LaYNi4 [P4/nmm] / r2SCAN / magnetic moment 0.00 μB per formula unit
KYGe4 [P-3m1] / PBEsol / magnetic moment 0.00 μB per formula unit
Ca<sub>2</sub>LuCoO<sub>5</sub> [Ima2] / PBE+U / magnetic moment 0.00 μB per formula unit
Co5Pd4H [I4/mmm] / r2SCAN / magnetic moment 10.82 μB per formula unit
Tl2MoSe4 [I-42m] / r2SCAN / magnetic moment 0.00 μB per formula unit
MgAlGe [Pnma] / r2SCAN / magnetic moment 0.00 μB per formula unit
HoIr<sub>3</sub>O<sub>6</sub> [C2/m] / r2SCAN (remark: 4f moments left out) / magnetic moment 0.00 μB per formula unit
Mg<sub>2</sub>ZnTe<sub>3</sub> [Cc] / r2SCAN / magnetic moment 0.00 μB per formula unit